According to r2SCAN, NaInTe2 (I4/mcm) has a total magnetic moment of 0.00 μB per formula unit.

According to r2SCAN+rVV10, CsLaSe$_2$ (R$\bar{3}$m, rhombohedral) has a total magnetic moment of 0.00 μB per formula unit.

At the r2SCAN+rVV10 level, K$_2$SnBi (Pbcm, orthorhombic) shows a total magnetic moment of 0.00 μB per formula unit.

At the r2SCAN+rVV10 level, BaSb$_2$O(BO$_3$)$_2$ (P6$_3$/m, hexagonal) shows a total magnetic moment of 0.00 μB per formula unit.

At the r2SCAN level, LiBaNbO$_4$ (I$\bar{4}$, tetragonal) shows a total magnetic moment of 0.00 μB per formula unit.

At the PBE level, W2CoSi (F-43m) (remark: another spin order may be lower) shows a total magnetic moment of 0.89 μB per formula unit.

At the r2SCAN+U level, SrCaFe4O7 (Cc) shows a total magnetic moment of 0.00 μB per formula unit.

According to r2SCAN, NbRhCo$_4$ (F$\bar{4}$3m, cubic) has a total magnetic moment of 7.27 μB per formula unit.

According to r2SCAN, V$_5$Ge$_3$B (P6$_3$/mcm, hexagonal) has a total magnetic moment of 0.00 μB per formula unit.

At the PBE level, NaCdAs (Pnma, orthorhombic) shows a total magnetic moment of 0.00 μB per formula unit.

According to PBEsol, MgIr2Si2 (I4/mmm) has a total magnetic moment of 0.00 μB per formula unit.

According to r2SCAN, Li$_4$Ag$_9$Te$_2$ (P$\bar{3}$, trigonal) has a total magnetic moment of 0.00 μB per formula unit.

According to r2SCAN, Ce$_2$(CN$_2$)$_3$ (C2/m, monoclinic) (remark: the magnetic order is undecided) has a total magnetic moment of 2.00 μB per formula unit.

At the HSE06+D3 level, KEuPSe$_4$ (P2$_1$/m, monoclinic) (remark: in its own antiferromagnetic order) shows a total magnetic moment of 0.00 μB per formula unit.

At the PBE+U level, EuHfS$_3$ (Pnma, orthorhombic) (remark: other calculations of this phase find no net moment) shows a total magnetic moment of 7.0 μB per formula unit.

According to r2SCAN, KEuGe$_2$O$_6$ (C2/c, monoclinic) has a total magnetic moment of 6.0 μB per formula unit.

According to r2SCAN+rVV10, cubic PbHfO$_3$ has a total magnetic moment of 0.00 μB per formula unit.

At the r2SCAN level, TbTiSi (P4/nmm, tetragonal) (remark: 4f moments left out) shows a total magnetic moment of 0.21 μB per formula unit.

At the PBE level, KLaO$_2$ (P6$_3$/mmc, hexagonal) shows a total magnetic moment of 0.00 μB per formula unit.

According to r2SCAN, Sc3Se8 (R-3) has a total magnetic moment of 0.00 μB per formula unit.

At the r2SCAN level, ScZrInB$_3$ (P$\bar{3}$m1, trigonal) (remark: the magnetic order is undecided) shows a total magnetic moment of 0.34 μB per formula unit.

At the PBE+U level, KCoVO$_4$ (Pnma, orthorhombic) shows a total magnetic moment of 0.00 μB per formula unit.

According to r2SCAN+U, NaMn$_2$F$_6$ (C2, monoclinic) has a total magnetic moment of 0.00 μB per formula unit.

At the r2SCAN level, MnRh$_2$TeO$_8$ (P2/m, monoclinic) shows a total magnetic moment of 3.08 μB per formula unit.